Calculated properties

cubic RuSeS [P213, cubic]; r²SCAN (remark: signs depend on the cell's orientation); electronic contribution to the electro-optic coefficient r41: 0.19 pm/V
hexagonal MoW3Se4S4 [P-6m2, hexagonal]; r2SCAN and r2SCAN+rVV10 (remark: signs depend on the cell's orientation); electronic contribution to the electro-optic coefficient r22: -0.33 pm/V
orthorhombic AlTaO4 (aluminum orthotantalate) [Pnc2, orthorhombic]; r²SCAN (remark: signs depend on the cell's orientation); electronic contribution to the electro-optic coefficient r33: 0.57 pm/V; electronic contribution to the electro-optic coefficient r51: 0.08 pm/V; electronic contribution to the electro-optic coefficient r13: 0.08 pm/V; electronic contribution to the electro-optic coefficient r42: -0.34 pm/V; electronic contribution to the electro-optic coefficient r23: -0.32 pm/V
orthorhombic Ga2GeO4 [Ama2, orthorhombic]; r²SCAN (remark: signs depend on the cell's orientation); electronic contribution to the electro-optic coefficient r51: 0.49 pm/V; electronic contribution to the electro-optic coefficient r33: 1.36 pm/V; electronic contribution to the electro-optic coefficient r13: 0.51 pm/V; electronic contribution to the electro-optic coefficient r23: 0.12 pm/V; electronic contribution to the electro-optic coefficient r42: 0.11 pm/V
orthorhombic Ti2ZrPb3O9 [Pmm2, orthorhombic]; r²SCAN (remark: signs depend on the cell's orientation); electronic contribution to the electro-optic coefficient r51: -1.81 pm/V; electronic contribution to the electro-optic coefficient r42: -1.64 pm/V; electronic contribution to the electro-optic coefficient r13: -1.72 pm/V; electronic contribution to the electro-optic coefficient r23: -1.55 pm/V; electronic contribution to the electro-optic coefficient r33: 0.14 pm/V
tetragonal YLaO2Te [I4mm, tetragonal]; r²SCAN (remark: signs depend on the cell's orientation); electronic contribution to the electro-optic coefficient r33: 0.37 pm/V; electronic contribution to the electro-optic coefficient r51: -0.22 pm/V; electronic contribution to the electro-optic coefficient r13: -0.18 pm/V
monoclinic BiTeO4 [C2, monoclinic]; r²SCAN (remark: signs depend on the cell's orientation); electronic contribution to the electro-optic coefficient r61: -0.30 pm/V; electronic contribution to the electro-optic coefficient r22: -0.22 pm/V; electronic contribution to the electro-optic coefficient r32: -0.15 pm/V; electronic contribution to the electro-optic coefficient r12: -0.27 pm/V; electronic contribution to the electro-optic coefficient r41: 0.16 pm/V; electronic contribution to the electro-optic coefficient r43: -0.15 pm/V
orthorhombic Cu3PSe2S2 [Pmn21, orthorhombic]; r²SCAN (remark: signs depend on the cell's orientation); electronic contribution to the electro-optic coefficient r33: 4.03 pm/V; electronic contribution to the electro-optic coefficient r23: -1.16 pm/V; electronic contribution to the electro-optic coefficient r13: -0.49 pm/V; electronic contribution to the electro-optic coefficient r42: -1.14 pm/V; electronic contribution to the electro-optic coefficient r51: -0.45 pm/V